Compound & Symmetry & System & Method & Remark & Result & observed \\
\hline
Ca1 Sn1 Sr1 & Pnma & point defect $\mathrm{Sb_{Sn}}$ & r2SCAN with HSE06 band edges & - & donor level (0/+) above E$_{v}$ 0.66 eV; donor level (0/+) below E$_{c}$ 0.01 eV & - \\
CdGeP$_{2}$ chalcopyrite & - & point defect $\mathrm{Ge_{Cd}}$ & r2SCAN with HSE06 band edges & - & double donor level (+/2+) above E$_{v}$ 0.74 eV; double donor level (+/2+) below E$_{c}$ 0.93 eV; donor level (0/+) above E$_{v}$ 1.00 eV; donor level (0/+) below E$_{c}$ 0.67 eV & - \\
Bi2 Se3 & C2/m & point defect $\mathrm{Br_{Se}}$, Wyck. 4i, x/a = 0.43, y/b = 0, z/c = 0.14 & HSE & - & donor level (0/+) above E$_{v}$ 0.84 eV; donor level (0/+) below E$_{c}$ 0.00 eV & - \\
O12 P3 Rb1 Zr2 & R$\bar{3}$c & point defect $\mathrm{Al_{Zr}}$ & r2SCAN with HSE06 band edges & further charges may be stable & acceptor level (-/0) above E$_{v}$ 1.74 eV; acceptor level (-/0) below E$_{c}$ 4.59 eV & - \\
Li14 O14 Pb3 Rb2 & Immm & point defect $\mathrm{v_{Rb}}$ & r2SCAN with HSE06 band edges & further charges may be stable & acceptor level (-/0) above E$_{v}$ 0.94 eV; acceptor level (-/0) below E$_{c}$ 2.48 eV & - \\
beta-Ga$_{2}$O$_{3}$ & C2/m & $\mathrm{S_{O}}$–$\mathrm{Li_{i}}$ complex & PBE0 & S_O–Li_i(+5) may not be converged & transition level (3+/5+) above E$_{v}$ 1.28 eV & - \\
Li2B6O9F2 & Cc & interstitial F & HSE & - & acceptor level (-/0) above E$_{v}$ 1.95 eV; acceptor level (-/0) below E$_{c}$ 6.17 eV & - \\
B1 MgO & - & $\mathrm{Ti_{Mg}}$–$\mathrm{H_{i}}$ complex & r²SCAN & - & triple donor level (2+/3+) above E$_{v}$ 2.22 eV; double donor level (+/2+) above E$_{v}$ 2.48 eV; donor level (0/+) above E$_{v}$ 3.51 eV; acceptor level (-/0) above E$_{v}$ 4.89 eV & - \\
CdBeS2 & I-42d & Cd on S's site & r2SCAN with HSE06 band edges & - & double acceptor level (2-/-) above E$_{v}$ 3.48 eV; double acceptor level (2-/-) below E$_{c}$ 0.05 eV & - \\
F1 La1 Se1 & P6$_{3}$/mmc & point defect $\mathrm{F_{Se}}$ & r2SCAN with HSE06 band edges & further charges may be stable & donor level (0/+) above E$_{v}$ 2.61 eV; donor level (0/+) below E$_{c}$ 0.02 eV & - \\
a-W$_{25}$O$_{75}$ & - & point defect $\mathrm{Na_{i}}$, site-averaged & r²SCAN & the same calculation in HSE06 failed its lab check; a learned potential made the glass & donor level (0/+) above E$_{v}$ 2.54 eV & - \\
B1 Co1 Mg1 O4 & Pnma & point defect $\mathrm{Si_{B}}$ & r2SCAN with HSE06 band edges & - & donor level (0/+) above E$_{v}$ 3.18 eV; donor level (0/+) below E$_{c}$ 1.23 eV & - \\
ordered AlSb$_{0.5}$As$_{0.5}$ & I$\bar{4}$2d & point defect $\mathrm{Sb_{Al}}$ & HSE & - & double donor level (+/2+) above E$_{v}$ 0.66 eV; double donor level (+/2+) below E$_{c}$ 1.17 eV; donor level (0/+) above E$_{v}$ 1.06 eV; donor level (0/+) below E$_{c}$ 0.77 eV & - \\
chalcopyrite CdSiAs$_{2}$ & I$\bar{4}$2d & point defect $\mathrm{Al_{Si}}$ & r2SCAN with HSE06 band edges & - & acceptor level (-/0) above E$_{v}$ 0.02 eV; acceptor level (-/0) below E$_{c}$ 1.41 eV & - \\
ZrSiO4 & I41/amd & P on Si's site next to a vacancy of Si & PBE0 & the host may rearrange around P_Si–v_Si(+2); P_Si–v_Si(+1) can rearrange into a lower defect; the host may rearrange around P_Si–v_Si(+1); P_Si–v_Si can rearrange into a lower defect; a lower state of P_Si–v_Si(+2) may be missing & double donor level (+/2+) above E$_{v}$ 1.74 eV & - \\
Bi2 O6 Te1 & P2$_{1}$/c & point defect $\mathrm{H_{i}}$ & DD-RSH-CAM & further charges may be stable & transition level (-/+) above E$_{v}$ 4.12 eV; transition level (-/+) below E$_{c}$ 1.97 eV & - \\
monoclinic HfO$_{2}$ & - & $\mathrm{F_{O}}$–$\mathrm{Y_{Hf}}$ complex & HSE & at or just beyond a band edge in HSE06 & double acceptor level (2-/-) above E$_{v}$ 5.79 eV; double acceptor level (2-/-) below E$_{c}$ -0.10 eV & - \\
2H-WS$_{2}$ & - & point defect $\mathrm{Ti_{W}}$ & HSE & - & acceptor level (-/0) above E$_{v}$ 0.16 eV; acceptor level (-/0) below E$_{c}$ 1.35 eV; double acceptor level (2-/-) above E$_{v}$ 0.63 eV; double acceptor level (2-/-) below E$_{c}$ 0.88 eV & - \\
wurtzite ZnO & - & $\mathrm{Cu_{Zn}}$–$\mathrm{Ga_{Zn}}$ complex & HSE & - & donor level (0/+) above E$_{v}$ 2.29 eV; donor level (0/+) below E$_{c}$ 0.24 eV & - \\
N3 V1 Zn2 & Cmc2$_{1}$ & point defect $\mathrm{Zn_{N}}$, Wyckoff site 4a, x = 0, y = 0.35, z = 0.85 & r2SCAN with HSE06 band edges & further charges may be stable & triple donor level (2+/3+) above E$_{v}$ 0.90 eV; triple donor level (2+/3+) below E$_{c}$ 1.44 eV; double donor level (+/2+) above E$_{v}$ 1.68 eV; double donor level (+/2+) below E$_{c}$ 0.66 eV & - \\
2H-AlN & - & $\mathrm{Zn_{Al}}$–$\mathrm{H_{i}}$ complex & r²SCAN & - & donor level (0/+) above E$_{v}$ -0.16 eV; transition level (2-/0) above E$_{v}$ 3.48 eV & - \\
Ba2BN2F & Pnma & interstitial H & r2SCAN with HSE06 band edges & - & transition level (-/+) above E$_{v}$ 2.19 eV; transition level (-/+) below E$_{c}$ 1.50 eV & - \\
Bi1 Cu3 S3 & P2$_{1}$2$_{1}$2$_{1}$ & point defect $\mathrm{Bi_{S}}$, Wyckoff site 4a, x = 0.12, y = 0.55, z = 0.75 & HSE & - & donor level (0/+) above E$_{v}$ 0.28 eV; donor level (0/+) below E$_{c}$ 1.43 eV; acceptor level (-/0) above E$_{v}$ 0.66 eV; acceptor level (-/0) below E$_{c}$ 1.04 eV & - \\
As4 Ca3 Cu2 Zn2 & P$\bar{3}$m1 & vanadium dopant on a zinc site & r2SCAN with HSE06 band edges & - & acceptor level (-/0) above E$_{v}$ 0.47 eV; acceptor level (-/0) below E$_{c}$ 0.20 eV & - \\
zinc-blende InP & F-43m & Cd on In's site next to a vacancy of In & HSE & Cd_In–v_In(0) can rearrange into a lower defect; the host may rearrange around Cd_In–v_In(0); Cd_In–v_In can rearrange into a lower defect & transition level (3-/0) above E$_{v}$ 1.23 eV; transition level (3-/0) below E$_{c}$ 0.12 eV & - \\
c-Si & - & point defect $\mathrm{Mo_{Si}}$ & r2SCAN with HSE06 band edges & further charges may be stable & acceptor level (-/0) above E$_{v}$ 1.12 eV; acceptor level (-/0) below E$_{c}$ 0.02 eV & Si (Fd-3m): defect level above the valence band = 0.3 eV (for Mo, acceptor) \\
Zn3GaAlSe6 & R3 & Ga vacancy & HSE & - & triple acceptor level (3-/2-) above E$_{v}$ 1.52 eV; triple acceptor level (3-/2-) below E$_{c}$ 1.06 eV & - \\
SrGa2O4 & P21/c & Mn on Ga's site, site 4e at 0.22 0.56 0.37 & r2SCAN with HSE06 band edges & further charges may be stable & double donor level (+/2+) above E$_{v}$ 1.63 eV; double donor level (+/2+) below E$_{c}$ 3.30 eV; donor level (0/+) above E$_{v}$ 2.55 eV; donor level (0/+) below E$_{c}$ 2.38 eV; acceptor level (-/0) above E$_{v}$ 3.70 eV; acceptor level (-/0) below E$_{c}$ 1.24 eV & - \\
H1 K2 S4 Sb1 Zn1 & P$\bar{1}$ & point defect $\mathrm{F_{S}}$, Wyck. 2i, x/a = 0.22, y/b = 0.61, z/c = 0.95 & r2SCAN with HSE06 band edges & - & transition level (-/+) above E$_{v}$ 2.05 eV; transition level (-/+) below E$_{c}$ 1.64 eV & - \\
Al2 Ca1 O6 Si1 & Cc & point defect $\mathrm{P_{Si}}$ & r2SCAN with HSE06 band edges & - & transition level (-/+) above E$_{v}$ 4.71 eV; transition level (-/+) below E$_{c}$ 1.94 eV & - \\
o'-P2O5 & Pnma & interstitial O & HSE & - & donor level (0/+) above E$_{v}$ 1.42 eV; donor level (0/+) below E$_{c}$ 6.01 eV; acceptor level (-/0) above E$_{v}$ 3.33 eV; acceptor level (-/0) below E$_{c}$ 4.11 eV; double acceptor level (2-/-) above E$_{v}$ 3.46 eV; double acceptor level (2-/-) below E$_{c}$ 3.98 eV & - \\
chalcopyrite CuAlS$_{2}$ & I$\bar{4}$2d & point defect $\mathrm{F_{S}}$ & r2SCAN with HSE06 band edges & further charges may be stable & transition level (-/+) above E$_{v}$ 2.16 eV; transition level (-/+) below E$_{c}$ 0.99 eV & - \\